{"compound": "AlNi2Y2", "space_group": "Cmmm", "method": "r2SCAN", "unscreened plasma energy of free electrons [eV]": 4.43, "least unscreened plasma energy over polarisations [eV]": 3.00, "lowest plasmon [eV]": 13.49, "plasmonic quality −ε1/ε2 at 633 nm": 0.35, "sunlight absorbed by an opaque piece [%]": 39, "daylight through a 10 nm film [%]": 27}
{"compound": "AuCa3", "space_group": "Cmcm", "method": "r2SCAN", "unscreened plasma energy of free electrons [eV]": 3.66, "least unscreened plasma energy over polarisations [eV]": 3.25, "lowest plasmon [eV]": 3.91, "width of clear window above plasmon [eV]": 0.00, "plasmonic quality −ε1/ε2 at 633 nm": 1.1, "sunlight absorbed by an opaque piece [%]": 28}
{"compound": "Ba2Ge3", "space_group": "Imm2", "method": "r2SCAN", "unscreened plasma energy of free electrons [eV]": 2.91, "least unscreened plasma energy over polarisations [eV]": 1.40, "lowest plasmon [eV]": 11.05, "sunlight absorbed by an opaque piece [%]": 60, "daylight through a 10 nm film [%]": 41, "width of hyperbolic range [eV]": 0.57}
{"compound": "CrH6MgNa2", "space_group": "P4/mmm", "method": "r2SCAN", "unscreened plasma energy of free electrons [eV]": 2.66, "least unscreened plasma energy over polarisations [eV]": 0.09, "lowest plasmon [eV]": 1.90, "width of clear window above plasmon [eV]": 2.64, "sunlight absorbed by an opaque piece [%]": 69, "daylight through a 10 nm film [%]": 94}
{"compound": "Mg5Zn2", "space_group": "C2/c", "method": "r2SCAN", "unscreened plasma energy of free electrons [eV]": 5.19, "least unscreened plasma energy over polarisations [eV]": 4.97, "lowest plasmon [eV]": 11.35, "plasmonic quality −ε1/ε2 at 633 nm": 1.5, "sunlight absorbed by an opaque piece [%]": 16, "daylight through a 10 nm film [%]": 18}
{"compound": "SbZr2", "space_group": "P-62m", "method": "r2SCAN", "unscreened plasma energy of free electrons [eV]": 2.03, "least unscreened plasma energy over polarisations [eV]": 1.90, "lowest plasmon [eV]": 16.97, "plasmonic quality −ε1/ε2 at 633 nm": 0.43, "sunlight absorbed by an opaque piece [%]": 44, "daylight through a 10 nm film [%]": 33}
{"compound": "Mg4Pt2Y", "space_group": "P4_2/mnm", "method": "r2SCAN", "unscreened plasma energy of free electrons [eV]": 4.55, "least unscreened plasma energy over polarisations [eV]": 4.16, "lowest plasmon [eV]": 11.64, "plasmonic quality −ε1/ε2 at 633 nm": 0.41, "sunlight absorbed by an opaque piece [%]": 34, "daylight through a 10 nm film [%]": 25}
{"compound": "PdS2V", "space_group": "R-3m", "method": "r2SCAN", "unscreened plasma energy of free electrons [eV]": 2.81, "lowest plasmon [eV]": 21.68, "sunlight absorbed by an opaque piece [%]": 49, "daylight through a 10 nm film [%]": 34, "mean interband ε2 from 800 to 2500 nm": 31}